First-principles data

- Si(001) covered by RhSi, with Ag segregated at the interface: r2SCAN with HSE06 band edges (remark: this method failed its lab check) Schottky barrier height for electrons 0.69 eV, Schottky barrier height for holes 0.43 eV
- α-Ga₂O₃(11-20) covered by ZrZn₂: r2SCAN with HSE06 band edges (remark: this method failed its lab check) Schottky barrier height for electrons 0.65 eV, Schottky barrier height for holes 3.98 eV